| Crystal | Symmetry | Case | Functional | Remark | Result |
|---|---|---|---|---|---|
| Cu3Ag5 | R-3m, #166 | - | r2SCAN meta-GGA | - | N(E) within ~0.4 eV of E_F 0.272 states/eV per atom |
| TaTiP | Pnma, #62 | - | r2SCAN meta-GGA | - | cell volume per atom 15.4 Å³/atom |
| Ca3Pt3Cu | Cmcm | - | r2SCAN meta-GGA | - | absorptive part of the interband relative permittivity at 3 eV 9.2; absorptive part of the interband relative permittivity at 5 eV 6.2 |
| 76HfO2-24TiO2 glass (mol%) | - | - | r²SCAN+rVV10 | a learned potential made the glass | density (d) 8.225 g/cm3; elastic modulus (E) 143.642 GPa; average coordination number of the cations 6.296; mean bond length ⟨d⟩ 2.075 angstrom; formation energy -3.632 eV atom⁻¹ |
| Bi3Te2S | P-3m1, #164 | Bi-site vanadium (next to 3 S), 1 in every 18 substituted | r²SCAN+rVV10 | doubtful: the moment doesn't fit the electron count, so bands are partly filled on this k-mesh | net magnetic moment of the simulation cell (spin only) 2.222 Bohr magnetons; maximum local spin moment 1.996 Bohr magnetons |
| PbRbO2 | P-1, #2 | - | r2SCAN meta-GGA | - | Rb 4p orbital occupancy per atom 5.9; centre of gravity of the occupied Rb 4p states with respect to the top of the valence band -9.75 eV; Pb 6s orbital occupancy per atom 1.3; centre of gravity of the occupied Pb 6s states with respect to the top of the valence band -6.27 eV; Pb 6p orbital occupancy per atom 1.1; centre of gravity of the occupied Pb 6p states with respect to the top of the valence band -2.34 eV |
| BaSrMg5Cd5 | Pmmm | - | r2SCAN meta-GGA | - | N(E) within ~0.4 eV of E_F 0.481 states/eV per atom |
| Ir2Zr | Cmmm, #65 | constrained to the TiIr2 lattice | r2SCAN meta-GGA | without LO-TO splitting | highest optical phonon frequency at Γ 294 cm^-1 |
| MnGeF6 | P2_1/c, #14 | - | r²SCAN+U | - | elastic stiffness C44 13.3 GPa; elastic stiffness C55 15.4 GPa; elastic stiffness C66 59.8 GPa; elastic stiffness C15 -3.9 GPa; elastic stiffness C25 -4.0 GPa; elastic stiffness C35 13.0 GPa |
| CsCuBr3 (cesium copper tribromide) | C222_1, #20 | (011) slab, outermost layer Br, subsurface Cu (out of CuBr), half a layer of Br, Br (out of CuBr) and Br, from the bulk band edges | HSE06 hybrid DFT | - | surface electron affinity χ 5.44 eV |
| Ni4Pd3Mn | Immm, #71 | - | MACE-MPA-0 (machine-learned potential) | - | ΔE_f -0.06 eV atom⁻¹ |
| CdSr2As2 | Cmc2_1, #36 | p-type carriers | HSE06 + SOC | - | thermopower S with 1e+18 carriers/cm³ at 300 K 410 μV K⁻¹; thermopower S with 1e+19 carriers/cm³ at 300 K 224 μV K⁻¹; thermopower S with 1e+20 carriers/cm³ at 300 K 98 μV K⁻¹; thermopower S with 1e+21 carriers/cm³ at 300 K 36 μV K⁻¹ |
| Zn2P2S6 (zinc phosphorus trisulfide) | R-3, #148 | at a temperature of 300 K | r²SCAN+rVV10 | - | median MFP of heat-carrying phonons 30 nm; median heat-carrier speed 2.9 km/s; median relaxation time of heat-carrying phonons 9.5 ps |
| (103) Al2Ga2Yb surface | I4/mmm, #139 | outermost layer Al, subsurface Ga | r2SCAN meta-GGA | - | E_vac − E_F 4.14 eV |
| Ca2SnO4 (calcium orthostannate) | Pbam, #55 | Ca-site Li | DD-RSH-CAM | - | emission linewidth at 300 K for electron capture by the 0 charge state 0.73 eV |
| Ba2MgPd3Sb4 | P-4m2 | - | r²SCAN+rVV10 | - | unscreened Drude plasma energy 3.55 eV; minimum unscreened plasma energy over polarizations 2.22 eV; energy of the lowest-lying plasmon 11.93 eV; solar-weighted absorptance of an optically thick sample 50 %; fraction of daylight transmitted by a 10-nm-thick film 52 %; width of the energy range where the principal components of Re ε differ in sign 0.00 eV |